Task: estimate the r2SCAN result for Ba3ZnO4 (space group R-3c).
Answer: vibrational free energy at 50 K 38 meV/atom, vibrational free energy at 100 K 34 meV/atom, vibrational free energy at 200 K 16 meV/atom, vibrational free energy at 298 K -13 meV/atom, vibrational free energy at 600 K -141 meV/atom and vibrational free energy at 1000 K -369 meV/atom

Task: estimate the r2SCAN shifted to the HSE06 gap result for argyrodite-type Ag8TiS6.
Answer: RI at 589 nm (along a) 3.33, index of refraction for b-polarized light (589 nm) 3.45 and real part of the refractive index for E ∥ c at 589 nm 3.33

Q: What does r2SCAN give for CdS(0001) with a NiGe overlayer?
A: The areal energy density of the interface is 1.00 J m⁻².

Q: What does r2SCAN+rVV10 give for cubic CoAl(110) on a monoclinic As2Se3(010) substrate?
A: The shortest nearest-neighbor distance across the interface is 2.25 angstrom and the interfacial dipole is -0.21 eV.

Q: What does HSE06 give for HfSn2S2Se4 (space group P3m1)?
A: The calculated band gap is 1.29 eV.

Q: What does r2SCAN give for La16Mg3Ni4Al (space group R3m)?
A: The average partial charge on lanthanum by Bader partitioning is 0.60 e, the average partial charge on magnesium by Bader partitioning is -0.32 e, the average partial charge on nickel by Bader partitioning is -1.66 e and the average partial charge on aluminum by Bader partitioning is -2.03 e.

Q: What does r2SCAN give for ZrTiAu6 (space group C2/m)?
A: The elastic stiffness C44 is 41.6 GPa, the elastic stiffness C55 is 36.6 GPa, the elastic stiffness C66 is 62.1 GPa, the elastic stiffness C15 is -27.6 GPa, the elastic stiffness C25 is 10.3 GPa and the elastic stiffness C35 is 20.7 GPa.

Task: estimate the HSE06 result for ReAlB4 (space group P6/mmm).
Answer: elastic stiffness coefficient c33 528.9 GPa, elastic stiffness coefficient c44 45.55 GPa and ν (Hill average) 0.306

Task: estimate the EAM (force field) result for TaPt5 (space group C2/m) (-1.5% (001) biaxial strain).
Answer: lowest q = 0 optical phonon frequency ν_opt (minus sign if imaginary) 71.83 cm-1

Task: estimate the MS-B86bl result for Ti3Al5 (space group Pmm2).
Answer: average DOS within approximately ±0.2 eV of the Fermi level 0.847 states/eV per atom

Task: estimate the Boltzmann equation in r2SCAN+rVV10 result for Cd5Se4S (space group P3m1).
Answer: max/min LTC anisotropy at room temperature (DFT-r2SCAN + BTE) 1.25, lowest principal lattice thermal conductivity at room temperature from the phonon Boltzmann equation with r2SCAN force constants 3.84 W/(m K), r2SCAN+vdW average phonon linewidth-to-frequency ratio at room temperature 2.4 % and average lattice thermal conductivity at room temperature from the Boltzmann transport equation with r2SCAN 4.47 W/(m K)

Q: What does r2SCAN give for non-crystalline iron-silicon-boron (71 at.% Fe, 8 at.% Si and 21 at.% B) (remark: a learned potential made the glass; this method failed its lab check)?
A: The vibrational thermal conductivity κ_vib (300 K) is 0.89 W/(m K).

Q: What does r2SCAN give for Ba7Ge3N2 (space group Cmmm)?
A: The average partial charge on barium by Bader partitioning is 1.18 e, the average partial charge on germanium by Bader partitioning is -1.52 e and the average partial charge on nitrogen by Bader partitioning is -1.85 e.

Task: estimate the r2SCAN+rVV10 result for CoBe3 (space group Fm-3m) (remark: the magnetic order is undecided).
Answer: magnetic moment 0.00 μB/atom

Task: estimate the HSE06 result for MnV3O8 (space group Cm).
Answer: calculated band gap 1.13 eV

Task: estimate the r2SCAN shifted to the HSE06 gap result for PdZr2S4 (space group Cm).
Answer: calculated excess of the optical onset over the energy gap 0.19 eV, direct absorption onset at α = 10 μm⁻¹ 1.71 eV, direct contribution to the absorption coefficient at 589 nm 36 per μm and theoretical maximum power conversion efficiency of a 0.5 μm thick solar cell from direct absorption 27.9 %

Task: estimate the r2SCAN result for IGTO glass (Sn:In:Ga = 53:32:15) (remark: a learned potential made the glass).
Answer: ε(0) 14.3

Task: estimate the r2SCAN result for Sc6SnSi2Se3 (space group C2/m).
Answer: worst-axis resistivity scaling figure of merit ρ_0 × λ 54.6 ×10⁻¹⁶ Ω m²

Q: What does r2SCAN+U give for SrNi2Fe(PO4)3 (space group Imma)?
A: The max. phonon frequency is 1178 cm-1, the highest LO phonon frequency at Γ is 1172 cm-1, the arithmetic mean of the phonon frequencies is 472 cm-1, the Debye temperature from the first moment of the phonon density of states is 905 K, the width of the widest forbidden frequency range between phonon bands is 196 cm-1 and the vibrational energy at 0 K is 87.8 meV/atom.

Task: estimate the r2SCAN result for KYSiS4 (space group P2_1) (T/K = 300).
Answer: lattice heat conductivity 1.1 W/(m K), lattice contribution to thermal conductivity in the isotopically pure limit 1.2 W/(m K), lattice thermal conductivity κ_L for 100 nm grains 0.94 W/(m K), lattice contribution to the thermal diffusivity 0.78 mm²/s, volumetric heat capacity at constant volume 1.47 MJ/(m³ K) and heat-capacity-weighted anharmonic linewidth-to-frequency ratio in percent 2.8

Q: What does r2SCAN+rVV10 give for In-W-Sn-Zn-O glass (cation ratio In:W:Sn:Zn = 49:19:18:14) (remark: a learned potential made the glass)?
A: The density d is 6.76 g/cm3.

Q: What does r2SCAN+rVV10 give for Na3Cr2SbTe6 (space group C2/m)?
A: The hull distance is 26 meV/atom, the atomization energy per atom is 3.05 eV per atom, the ρ_calc is 5.31 g/cm3 and the spin-orbit-corrected formation energy per atom is -0.645 eV per atom.

Task: estimate the r2SCAN+rVV10 and r2SCAN result for Ag3NbTe4 (space group P-43m).
Answer: Fröhlich α (electrons) 0.313, polaronic binding energy of a conduction electron 4.4 meV, electron polaron effective mass 1.1 m₀, Frohlich coupling strength for holes 0.220, binding energy E_pol of a hole polaron 3.1 meV and polaron-renormalized hole effective mass 0.57 m₀

Task: estimate the r2SCAN result for Sr2Ca3O5 (space group C2/m).
Answer: enthalpy of formation -3.09 eV per atom

Q: What does r2SCAN with HSE06 band edges give for interstitial Li in Li4UO5 (space group I4/m) (in the growth that favours it most)?
A: The E_form (E_F at midgap) is 0.12 eV.

Task: estimate the r2SCAN result for Hf2Pd2Au2InAl (space group P-4m2).
Answer: CIELAB lightness L* 72, color coordinate a* 4, CIE 1976 b* coordinate 5 and chroma C* 6

Task: estimate the r2SCAN+rVV10 result for CeP2Se6 (space group P4_2/m).
Answer: in-plane (ab) hole effective mass 5.2 m₀ and hole effective mass along c 1.2 m₀

Task: estimate the r2SCAN+rVV10 result for antiperovskite Y3AlC.
Answer: shear modulus μ 71 GPa and modulus of elasticity in tension 166 GPa

Task: estimate the PBEsol+SOC result for Zr3NbAl2C2 (space group P3m1).
Answer: average DOS within approximately ±0.4 eV of the Fermi level 0.408 states/eV per atom

Q: What does HISS give for the (10-10) surface of Hf4In2BN (space group P-3m1) (14.4 Å film) (remark: doubtful: it includes the strain energy of another functional's geometry)?
A: The surface energy γ is 2.46 J m⁻².

Q: What does vdW-DF2 give for V2Ir3In (space group P4/mmm)?
A: The average DOS within approximately ±0.2 eV of the Fermi level is 1.153 states/eV per atom.

Q: What does r2SCAN give for Sc2HfNi4Ge4 (space group Immm) (remark: metallic, and in good metals electrons carry most of the heat)?
A: The Pugh's ratio B/G is 1.70, the compressional wave velocity is 5.74 km s⁻¹, the speed of sound (transverse waves) is 3.30 km s⁻¹, the Debye velocity is 3.66 km s⁻¹, the T_Debye is 444 K and the κ_L,min is 1.1 W/(m K).